{"compound": "YAu2Ge2", "space_group": "No. 139", "system": "constrained to the YPd2Ge2 lattice", "method": "r²SCAN", "frequency of the lowest Γ-point optical mode (negative values denote imaginary frequencies) [1/cm]": 16.80}